Calculated properties

Formula; Symmetry; Functional; Result
SrInAsO; R3m; r²SCAN with independent particles and r²SCAN's gap; "electronic permittivity by independent particles 7.31; spread of the onset of absorption between polarisations 1.13 eV"
MoCsI4; #160; r²SCAN+rVV10; "largest atomic moment 2.32 μB; magnetisation 0.14 T"